First-principles data

| Crystal | Symmetry | System | Method | Remark | Result |
|---|---|---|---|---|---|
| Ca<sub>2</sub>H<sub>2</sub>O<sub>3</sub> | P-3m1, trigonal | +1.6% uniaxial strain along [11-20] | HLE17 | doubtful | reciprocal of the direction-averaged inverse hole effective mass 2.055 m_0 |
| Y2Co2In | C2/c | - | r2SCAN | - | resistivity × MFP, worst axis 26.8 ×10⁻¹⁶ Ω m² |
| film of AlGaAs<sub>2</sub>(112) [P-4m2] [zincblende (110)] on Bi<sub>12</sub>GeO<sub>20</sub>(110) [I23] | - | - | r²SCAN+rVV10 with HSE06 band edges | - | ΔE<sub>v</sub> (AlGaAs<sub>2</sub> relative to Bi<sub>12</sub>GeO<sub>20</sub>) 1.47 eV |
| Ag<sub>3</sub>Li | Pm-3m, cubic | (221) surface plane | r2SCAN | - | WF 3.9 eV |
| Cd2MgBeS2Se2 | Pm | - | r²SCAN+D3(BJ) | - | average electron effective mass 0.21 m_0 |
| CdMgS<sub>2</sub> | P3m1, trigonal | - | r²SCAN shifted to the HSE06 gap | - | calculated absorption threshold measured from the band-gap energy 0.05 eV; direct absorption onset at α = 10 μm⁻¹ 3.98 eV; direct contribution to the absorption coefficient at 589 nm 0.00 per μm; photovoltaic efficiency limit of a 0.5 μm film from direct optical transitions 7.8 % |
| SnInSeS | R3m | - | PBEsol | - | lowest zone-center optical phonon frequency (negative if imaginary) 60.84 1/cm |
| K<sub>4</sub>Pu<sub>3</sub>SbTe<sub>8</sub> | R-3m, rhombohedral | - | r²SCAN+rVV10 | - | mean Bader atomic volume of potassium 22.5 Å^3; mean Bader atomic volume of plutonium 23.6 Å^3; mean Bader atomic volume of antimony 25.6 Å^3; mean Bader atomic volume of tellurium 49.2 Å^3 |
| CaCu<sub>2</sub>Sn<sub>2</sub>Y | P-3m1, trigonal | - | r2SCAN | - | calculated band gap with SOC 0.00 eV |
| MnGeTe4 | C2/m | - | r²SCAN+rVV10 | - | bulk modulus B 44 GPa |
| Nb<sub>2</sub>Si<sub>2</sub>V | P4/mbm, tetragonal | - | SevenNet-0 (machine-learned potential) | - | lowest zone-center optical phonon frequency (negative if imaginary) 53.35 1/cm |
| Mg<sub>5</sub>S<sub>4</sub>Se | I4/mmm, tetragonal | (001) surface plane, outermost layer MgS, subsurface MgS, MgS and MgS, from the bulk band edges | r2SCAN | - | surface electron affinity χ 2.2 eV |
| Co<sub>2</sub>GeSi<sub>2</sub>W | P4mm, tetragonal | - | LDA | doubtful: it includes the strain energy of another functional's geometry | formation energy per atom -0.2 eV per atom |
| BiCu2Br6 | P-1 | - | r²SCAN+U+rVV10 | - | largest sphere-integrated spin magnetic moment 0.26 μ_B |
| Dy<sub>3</sub>Ga<sub>8</sub>Rh<sub>3</sub> | Immm, orthorhombic | - | r2SCAN | - | shear modulus 55.6 GPa; Young's modulus 142 GPa; Poisson's ratio ν 0.28; density 9.07 g/cm^3; inverse volume compressibility 106 GPa; universal anisotropic index 0.21 |
| PTc<sub>3</sub> | I-42m, tetragonal | - | r2SCAN | - | interband ε<sub>2</sub> at 0.5 eV 113; interband ε<sub>2</sub> at 0.75 eV 87; interband ε<sub>2</sub> at 1 eV 67; interband ε<sub>2</sub> at 1.25 eV 54; interband ε<sub>2</sub> at 1.5 eV 48; interband ε<sub>2</sub> at 2 eV 39 |
| CuHfIrRh | Pmmm, orthorhombic | - | r2SCAN | - | elastic constant C<sub>11</sub> 312 GPa; elastic constant C<sub>12</sub> 179 GPa; elastic constant C<sub>13</sub> 206 GPa; elastic constant C<sub>22</sub> 319 GPa; elastic constant C<sub>23</sub> 158 GPa; elastic constant C<sub>33</sub> 324 GPa |
| Se<sub>4</sub>TaZr | C2/m, monoclinic | - | rVV10 | - | cell volume per atom 24 Å^3/atom |
| Cl<sub>2</sub>F<sub>2</sub>Ni | P4/mbm, tetragonal | - | HSE06 | - | calculated VBM–CBM gap 3.0 eV |
| CoNb2S6 | P-1 | - | r²SCAN+rVV10 | - | average on-site IFC (Co) 200 N/m; average on-site IFC (Nb) 272 N/m; average on-site IFC (S) 157 N/m |
| Ni3CuC | Pm-3m | - | r2SCAN | - | n(Ni 3d) per atom summed over filled states 8.7; occupied Ni 3d band centre relative to E<sub>F</sub> -2.07 eV; n(Cu 3d) per atom summed over filled states 9.8; occupied Cu 3d band centre relative to E<sub>F</sub> -2.12 eV; n(C 2p) per atom summed over filled states 3.5; occupied C 2p band centre relative to E<sub>F</sub> -5.89 eV |
| amorphous Ge<sub>20</sub>Sb<sub>14</sub>Se<sub>66</sub> | - | - | r²SCAN+rVV10 | a learned potential made the glass; its conductivities tend to be high | Cahill–Pohl κ<sub>min</sub> at 300 K 0.25 W/m·K; κ<sub>min</sub> (Cahill-Pohl, high-T limit) 0.25 W/m·K; longitudinal sound speed c<sub>L</sub> 2.16 km/s; transverse speed of sound 1.15 km/s |
| HgMg<sub>5</sub>O<sub>6</sub> | P-3m1, trigonal | - | PBEsol | - | lowest zone-center optical phonon frequency (negative if imaginary) 21.21 1/cm; average high-frequency dielectric constant 4.334; mean long-wavelength refractive index 2.082 |
| Ta7Mo | Cmmm | -0.8% biaxial strain in the (010) plane | r2SCAN | - | lowest zone-center optical phonon frequency (negative if imaginary) 96.00 1/cm |